formula & space group & functional & result \\
\hline
Ta4ScS8 & #194 & r2SCAN & free-carrier plasma energy without interband screening 2.14 eV; lowest bare plasma energy over all polarisations 1.21 eV; lowest plasmon energy 21.28 eV; solar absorptance of an opaque sample 68 %; light transmittance τv of a 10 nm layer 46 %; spectral width of the indefinite-permittivity range 0.21 eV \\
BaCuSi2 & Pmmn & r2SCAN & free-carrier plasma energy without interband screening 3.69 eV; lowest bare plasma energy over all polarisations 0.84 eV; lowest plasmon energy 12.00 eV; solar absorptance of an opaque sample 53 %; light transmittance τv of a 10 nm layer 26 %; spectral width of the indefinite-permittivity range 0.51 eV \\
Sc2MgSe3 & #71 & r2SCAN & free-carrier plasma energy without interband screening 3.88 eV; lowest bare plasma energy over all polarisations 2.32 eV; lowest plasmon energy 2.09 eV; width of the transparency window above the plasmon 1.00 eV; −ε′/ε″ (633 nm) 0.55; solar absorptance of an opaque sample 55 % \\
Cu2GeSiAs4 & I-4 & r2SCAN & free-carrier plasma energy without interband screening 3.93 eV; lowest bare plasma energy over all polarisations 3.81 eV; lowest plasmon energy 17.03 eV; solar absorptance of an opaque sample 54 %; light transmittance τv of a 10 nm layer 57 %; spectral width of the indefinite-permittivity range 0.00 eV \\